First-principles data

Y2Zn3In3 in Pmmm was studied in r²SCAN (remark: metallic, and in good metals electrons carry most of the heat), where its bulk-to-shear modulus ratio equals 1.55, its speed of longitudinal sound waves equals 4.28 km s⁻¹, its transverse sound velocity equals 2.52 km s⁻¹, its mean sound velocity vm equals 2.79 km s⁻¹, its Debye temperature θD equals 299 K and its glass limit of κ_lat equals 0.67 W/m-K.

Within r²SCAN, SrTiIr2Al in I-4m2 is found to have a resistivity × MFP, worst axis of 22.7 ×10⁻¹⁶ Ω m².

Within r²SCAN, Hf2SiO6 in P-1 is found to have a magnetic moment of 0.0 μB per atom.

TlLaBr in P-3m1 was studied in r2SCAN shifted to the HSE06 gap + spin-orbit coupling, where its calculated absorption threshold measured from the band-gap energy equals 0.62 eV, its direct-transition absorption onset at α = 10 × 10⁴ cm⁻¹ equals 1.42 eV, its direct optical absorption coefficient α at λ = 589 nm equals 39 per μm and its photovoltaic efficiency limit of a 0.5 μm film from direct optical transitions equals 8.6 %.

Holes in zinc-blende AlP in F-43m was studied in HSE06 + spin-orbit coupling, where its peak relaxation-time-normalized power factor at 300 K equals 21 ×10¹⁰ W/(m K² s), its peak relaxation-time-normalized power factor at 600 K equals 58 ×10¹⁰ W/(m K² s) and its peak relaxation-time-normalized power factor at 900 K equals 100 ×10¹⁰ W/(m K² s).

GdCrSeO6 in P-31c was studied in r2SCAN+U, where its ΔE_hull equals 42 meV per atom and its mass density equals 6.04 g cm⁻³.

Cd3Zn2TeSe4 in Imm2 was studied in r2SCAN+rVV10 shifted to the HSE06 gap, where its index of refraction along a at a wavelength of 589 nm equals 2.71, its b-axis refractive index at 589 nm equals 2.87 and its refractive index at 589 nm for light polarized along c equals 2.82.

Within r²SCAN, a neutral native magnesium interstitial (Mg_i) in Sr2MgIr4Sb3 in P-4m2 (30-atom simulation cell, with respect to the elemental phases) is found to have a formation enthalpy of 2.6 eV.